Simulation summary

1. CaGd2O4 (Pnma), at 300 K: r2SCAN meta-GGA cubic-to-harmonic force ratio in percent at classical thermal displacements 14, Γ_4ph as a percentage of Γ_total for heat-carrying phonons 11, coherence contribution to lattice thermal conductivity in percent 21
2. Mn1 O4 Sn1 (Cmmm, #65), T/K = 600: r²SCAN+U cubic-to-harmonic force ratio in percent at classical thermal displacements 19, Γ_4ph as a percentage of Γ_total for heat-carrying phonons 9, coherence contribution to lattice thermal conductivity in percent 3
3. Cu2Mg11O13 (C2/m), at 600 K: r2SCAN meta-GGA cubic-to-harmonic force ratio in percent at classical thermal displacements 19, Γ_4ph as a percentage of Γ_total for heat-carrying phonons 15, coherence contribution to lattice thermal conductivity in percent 19
4. Lu2MgS4 (Fd-3m), at 600 K: r2SCAN meta-GGA cubic-to-harmonic force ratio in percent at classical thermal displacements 26, Γ_4ph as a percentage of Γ_total for heat-carrying phonons 14, coherence contribution to lattice thermal conductivity in percent 6
5. F1 O3 Ti1 Y1 (C2/m, #12), T/K = 600: r2SCAN meta-GGA cubic-to-harmonic force ratio in percent at classical thermal displacements 20, Γ_4ph as a percentage of Γ_total for heat-carrying phonons 13, coherence contribution to lattice thermal conductivity in percent 29
6. Ba4 In1 O8 Sb1 (Cmmm, #65), T/K = 300: r2SCAN meta-GGA cubic-to-harmonic force ratio in percent at classical thermal displacements 16, Γ_4ph as a percentage of Γ_total for heat-carrying phonons 14, coherence contribution to lattice thermal conductivity in percent 8
7. MgFeSiO4 olivine, T/K = 600: r²SCAN+U cubic-to-harmonic force ratio in percent at classical thermal displacements 20, Γ_4ph as a percentage of Γ_total for heat-carrying phonons 14, coherence contribution to lattice thermal conductivity in percent 21
8. Al1 Ba2 S5 Y1 (Cmc21, #36), T/K = 600: r²SCAN+rVV10 cubic-to-harmonic force ratio in percent at classical thermal displacements 27, Γ_4ph as a percentage of Γ_total for heat-carrying phonons 12, coherence contribution to lattice thermal conductivity in percent 12
9. I1 Mn1 O2 Sr1 (Cmcm, #63), T/K = 300: r²SCAN+U cubic-to-harmonic force ratio in percent at classical thermal displacements 16, Γ_4ph as a percentage of Γ_total for heat-carrying phonons 10, coherence contribution to lattice thermal conductivity in percent 4
10. MgRuSbO6 (P42nm), at 300 K: r2SCAN meta-GGA cubic-to-harmonic force ratio in percent at classical thermal displacements 14, Γ_4ph as a percentage of Γ_total for heat-carrying phonons 3, coherence contribution to lattice thermal conductivity in percent 1
11. Al2 Sb2 Sr1 (R-3m, #166), T/K = 600: r²SCAN+rVV10 cubic-to-harmonic force ratio in percent at classical thermal displacements 28, Γ_4ph as a percentage of Γ_total for heat-carrying phonons 22, coherence contribution to lattice thermal conductivity in percent 3
12. Cd5 Se4 Te1 (P3m1, #156), T/K = 300: r²SCAN+rVV10 cubic-to-harmonic force ratio in percent at classical thermal displacements 25, Γ_4ph as a percentage of Γ_total for heat-carrying phonons 32, coherence contribution to lattice thermal conductivity in percent 5
13. Mg2 Ni1 O6 W1 (R3, #146), T/K = 300: r²SCAN+U cubic-to-harmonic force ratio in percent at classical thermal displacements 16, Γ_4ph as a percentage of Γ_total for heat-carrying phonons 5, coherence contribution to lattice thermal conductivity in percent 4
14. Cu2 Ga1 O7 Sr2 Tb1 (Ima2, #46), T/K = 300: r2SCAN meta-GGA cubic-to-harmonic force ratio in percent at classical thermal displacements 19, Γ_4ph as a percentage of Γ_total for heat-carrying phonons 8, coherence contribution to lattice thermal conductivity in percent 19
15. As1 O8 V1 Y2 (I-4m2, #119), T/K = 600: r2SCAN meta-GGA cubic-to-harmonic force ratio in percent at classical thermal displacements 20, Γ_4ph as a percentage of Γ_total for heat-carrying phonons 12, coherence contribution to lattice thermal conductivity in percent 13
16. Mn1 S5 Zn4 (P3m1, #156), T/K = 600: r2SCAN meta-GGA cubic-to-harmonic force ratio in percent at classical thermal displacements 30, Γ_4ph as a percentage of Γ_total for heat-carrying phonons 39
17. As4 Ca3 P2 Sr3 (P-62m, #189), T/K = 300: r²SCAN+rVV10 cubic-to-harmonic force ratio in percent at classical thermal displacements 20, Γ_4ph as a percentage of Γ_total for heat-carrying phonons 4, coherence contribution to lattice thermal conductivity in percent 4
18. Cs2 Gd6 N2 Te7 (C2/m, #12), T/K = 300: r²SCAN+rVV10 cubic-to-harmonic force ratio in percent at classical thermal displacements 18, Γ_4ph as a percentage of Γ_total for heat-carrying phonons 15, coherence contribution to lattice thermal conductivity in percent 10
19. Er3 F5 O2 (Pnma, #62), T/K = 300: r2SCAN meta-GGA cubic-to-harmonic force ratio in percent at classical thermal displacements 15, Γ_4ph as a percentage of Γ_total for heat-carrying phonons 17, coherence contribution to lattice thermal conductivity in percent 17
20. F1 N1 Sr2 (R-3m, #166), T/K = 300: r2SCAN meta-GGA cubic-to-harmonic force ratio in percent at classical thermal displacements 17, Γ_4ph as a percentage of Γ_total for heat-carrying phonons 21, coherence contribution to lattice thermal conductivity in percent 10
21. Ba3 Mg1 O9 Pt2 (P63/mmc, #194), T/K = 300: r2SCAN meta-GGA cubic-to-harmonic force ratio in percent at classical thermal displacements 16, Γ_4ph as a percentage of Γ_total for heat-carrying phonons 10, coherence contribution to lattice thermal conductivity in percent 9
22. B1 S3 Y1 (P21/c, #14), T/K = 600: r2SCAN meta-GGA cubic-to-harmonic force ratio in percent at classical thermal displacements 23, Γ_4ph as a percentage of Γ_total for heat-carrying phonons 10, coherence contribution to lattice thermal conductivity in percent 22
23. SrS3 (P-421m), at 300 K: r2SCAN meta-GGA cubic-to-harmonic force ratio in percent at classical thermal displacements 20, Γ_4ph as a percentage of Γ_total for heat-carrying phonons 10, coherence contribution to lattice thermal conductivity in percent 10
24. Sr2ZnAsN (P21/m), at 300 K: r2SCAN meta-GGA cubic-to-harmonic force ratio in percent at classical thermal displacements 19, Γ_4ph as a percentage of Γ_total for heat-carrying phonons 8, coherence contribution to lattice thermal conductivity in percent 3